Simulation summary

According to r²SCAN+rVV10, C5H5N5 (space group No. 14) has an energy above hull of 347 meV/atom, a cohesive energy of 4.79 eV/atom and a density of 1.60 g/cm³.
According to r²SCAN+rVV10, Ag1 Ba1 Sc1 Se1 Te2 (space group No. 63) has an energy above hull of 46 meV/atom, a cohesive energy of 4.34 eV/atom, a density of 6.08 g/cm³ and a formation energy with spin-orbit coupling of -1.450 eV/atom.
According to DFT-r2SCAN, LiBiW2O8 (space group P2/c) has an energy above hull of 0.0 meV/atom, a cohesive energy of 5.72 eV/atom, a density of 7.74 g/cm³ and a formation energy with spin-orbit coupling of -2.117 eV/atom.
According to r²SCAN+rVV10, K4SrP2S8 (space group Ibam) has an energy above hull of 0.0 meV/atom, a cohesive energy of 3.77 eV/atom and a density of 2.43 g/cm³.
At the r²SCAN+rVV10 level, C9H17NO2 (space group No. 2) shows an energy above hull of 89 meV/atom, a cohesive energy of 4.42 eV/atom and a density of 1.24 g/cm³.
According to DFT-r2SCAN, Cu2ZnO4 (space group P-1) has an energy above hull of 43 meV/atom, a cohesive energy of 3.83 eV/atom and a density of 5.98 g/cm³.
According to DFT-r2SCAN, La4 O8 S4 Ti3 (space group No. 5) has an energy above hull of 0.0 meV/atom, a cohesive energy of 6.56 eV/atom and a density of 5.17 g/cm³.
At the r²SCAN+rVV10 level, Cr2 K2 Se6 Si1 (space group No. 12) shows an energy above hull of 47 meV/atom, a cohesive energy of 3.72 eV/atom and a density of 4.25 g/cm³.